{"compound": "GdPd2Hg", "space_group": "Fm-3m", "method": "r2SCAN", "unit cell volume [Å³]": 311.0, "number of formula units Z": 4}
{"compound": "C32H24N6O2", "space_group": "P-1", "method": "r2SCAN+rVV10", "unit cell volume [Å³]": 590.7, "number of formula units Z": 1}